{"compound": "In2CoAu3Sn3 intermetallic", "space_group": "P3m1", "system": "in the In2AgAu3Sn3 lattice", "method": "vdW-DF2", "remark": "doubtful", "spin polarisation near the Fermi level [%]": -46.42}